Calculated properties

CaAu3 in Pmmn
functional: r2SCAN meta-GGA
Au–Au nearest-neighbor distance: 2.93 Å
nearest-neighbour bond length d(Ca–Au): 2.96 Å

C24H16Cd2N18 in P-1
functional: r2SCAN+rVV10
nearest-neighbour bond length d(C–H): 1.08 Å
N–N nearest-neighbor distance: 1.16 Å
nearest-neighbour bond length d(C–N): 1.33 Å
nearest-neighbour bond length d(Cd–N): 2.27 Å